When cubic AuAlCr$_4$S$_8$ (No. 216) (absolute temperature 600 K) is calculated with r2SCAN, the median mean free path of heat-carrying phonons is 7.5 nm, the median heat-carrier speed is 2.4 km/s and the median phonon lifetime (heat-carrying modes) is 4.1 ps. We ran r2SCAN+rVV10 on monoclinic VS$_3$ (No. 11) (absolute temperature 600 K) and found that its median mean free path of heat-carrying phonons is 14 nm, its median heat-carrier speed is 3.2 km/s and its median phonon lifetime (heat-carrying modes) is 3.9 ps. We ran r2SCAN+rVV10 on Cs2NaScP2 (Ibam) (at 600 K) and found that its median mean free path of heat-carrying phonons is 7.3 nm, its median heat-carrier speed is 1.8 km/s and its median phonon lifetime (heat-carrying modes) is 5.0 ps. When tetragonal Cs$_4$BiSbCl$_{12}$ (No. 141) (absolute temperature 300 K) is calculated with r2SCAN+rVV10, the median mean free path of heat-carrying phonons is 11 nm, the median heat-carrier speed is 1.3 km/s and the median phonon lifetime (heat-carrying modes) is 7.3 ps. We ran r2SCAN on monoclinic Li$_2$CoSnS$_4$ (No. 7) (absolute temperature 300 K) and found that its median mean free path of heat-carrying phonons is 100 nm, its median heat-carrier speed is 2.2 km/s and its median phonon lifetime (heat-carrying modes) is 41 ps. When monoclinic MnTi$_2$O$_5$ (No. 15) (absolute temperature 300 K) is calculated with r2SCAN+U, the median mean free path of heat-carrying phonons is 28 nm, the median heat-carrier speed is 3.7 km/s and the median phonon lifetime (heat-carrying modes) is 5.8 ps. We ran r2SCAN+U on monoclinic HfMoO$_4$ (No. 12) (absolute temperature 600 K) and found that its median mean free path of heat-carrying phonons is 19 nm, its median heat-carrier speed is 3.4 km/s and its median phonon lifetime (heat-carrying modes) is 5.1 ps. When tetragonal SrThP$_2$S$_8$ (No. 135) (absolute temperature 300 K) is calculated with r2SCAN+rVV10, the median mean free path of heat-carrying phonons is 84 nm, the median heat-carrier speed is 2.1 km/s and the median phonon lifetime (heat-carrying modes) is 31 ps.